DFT results

Calculations on Zr2Mo3WO16 (No. 1) ((001) in-plane biaxial strain of +0.5%) with r2SCAN meta-GGA yield an a of 7.026 angstrom, a b lattice parameter of 7.032 angstrom, a c-axis length of 7.491 angstrom, a D_calc of 5.224 g/cm^3, a mean NN distance of 1.835 angstrom and a minimum distance from W to its nearest neighbors of 1.717 angstrom. Calculations on NaB3O5 (No. 14) with LAK yield an a of 8.843 angstrom, a b lattice parameter of 11.097 angstrom, a c-axis length of 12.040 angstrom and an angle between the a and c axes of 90.28 deg.